Calculated properties

- Zr4PdCu3 [Pmm2]: r2SCAN nearest neighbours (Cu–Cu) 2.59 Å, nearest neighbours (Pd–Cu) 2.66 Å, nearest neighbours (Zr–Cu) 2.75 Å, nearest neighbours (Zr–Pd) 2.76 Å
- Fe4Ni5 [Immm]: r2SCAN nearest neighbours (Fe–Fe) 2.44 Å, nearest neighbours (Fe–Ni) 2.44 Å, nearest neighbours (Ni–Ni) 2.46 Å
- Zr3Ni4As4 [Pm]: r2SCAN nearest neighbours (Ni–As) 2.36 Å, nearest neighbours (Zr–As) 2.61 Å
- RhPt3In2 [Pmc21]: r2SCAN nearest neighbours (Pt–In) 2.70 Å, nearest neighbours (Rh–In) 2.73 Å
- La3MnFe8 [R3m]: r2SCAN nearest neighbours (Fe–Fe) 2.54 Å, nearest neighbours (La–Fe) 2.88 Å, nearest neighbours (Mn–Fe) 2.91 Å
- Ba5PtAg [P2_1/m]: r2SCAN nearest neighbours (Ba–Pt) 3.09 Å, nearest neighbours (Ba–Ag) 3.40 Å
- Sc5Zr4 [I4/mmm]: r2SCAN nearest neighbours (Zr–Zr) 3.11 Å, nearest neighbours (Sc–Sc) 3.18 Å
- TiNbZn [P4/nmm]: r2SCAN nearest neighbours (Zn–Zn) 2.70 Å, nearest neighbours (Ti–Nb) 2.78 Å
- Nb2RhPt [I4/mmm]: r2SCAN nearest neighbours (Nb–Nb) 2.82 Å, nearest neighbours (Rh–Pt) 2.82 Å
- CeMnSbO [P4/nmm]: r2SCAN nearest neighbours (Ce–O) 2.38 Å, nearest neighbours (Mn–Sb) 2.73 Å
- MgFeRh4Ga2 [P4/mmm]: r2SCAN nearest neighbours (Fe–Rh) 2.58 Å, nearest neighbours (Rh–Ga) 2.58 Å, nearest neighbours (Mg–Rh) 2.63 Å
- ScGaS2 [P63/mmc]: r2SCAN nearest neighbours (Sc–S) 2.59 Å, nearest neighbours (Ga–S) 2.97 Å
- Pd5AuTe [P4/mmm]: r2SCAN nearest neighbours (Pd–Te) 2.65 Å, nearest neighbours (Pd–Au) 2.83 Å, nearest neighbours (Pd–Pd) 2.83 Å
- Y6GaSb2 [P-62m]: r²SCAN+rVV10 nearest neighbours (Y–Ga) 2.94 Å, nearest neighbours (Y–Sb) 3.14 Å
- Au6Zn12Ga [R-3]: r2SCAN nearest neighbours (Zn–Zn) 2.56 Å, nearest neighbours (Au–Zn) 2.60 Å, nearest neighbours (Au–Ga) 2.69 Å
- MgInVS4 [Imma]: r2SCAN nearest neighbours (Mg–S) 2.43 Å, nearest neighbours (V–S) 2.48 Å, nearest neighbours (In–S) 2.58 Å
- Tm4N2S3 [C2/m]: r2SCAN nearest neighbours (Tm–N) 2.11 Å, nearest neighbours (Tm–S) 2.67 Å
- CsK2CeCl8 [P2/m]: r²SCAN+rVV10 nearest neighbours (Ce–Cl) 2.61 Å, nearest neighbours (Cl–Cl) 2.74 Å, nearest neighbours (K–Cl) 3.05 Å, nearest neighbours (Cs–Cl) 3.55 Å
- BaLaIn2 [P4/mmm]: r2SCAN nearest neighbours (La–In) 3.41 Å, nearest neighbours (Ba–In) 3.73 Å
- Ti3AgC [Cmcm]: r2SCAN nearest neighbours (Ti–C) 2.10 Å, nearest neighbours (Ti–Ag) 2.76 Å
- PtRh5Te12 [C2/m]: r²SCAN+rVV10 nearest neighbours (Rh–Te) 2.64 Å, nearest neighbours (Pt–Te) 2.68 Å
- Li3UNp2S6 [C2/m]: r2SCAN nearest neighbours (Li–S) 2.77 Å, nearest neighbours (U–S) 2.80 Å, nearest neighbours (Np–S) 2.81 Å
- LaIr2GaSi [I4mm]: r2SCAN nearest neighbours (Ir–Si) 2.38 Å, nearest neighbours (Ir–Ga) 2.51 Å, nearest neighbours (La–Ga) 3.23 Å
- Li3FeCuH6 [R-3m]: r2SCAN nearest neighbours (Fe–H) 1.60 Å, nearest neighbours (Cu–H) 1.94 Å, nearest neighbours (Li–H) 2.05 Å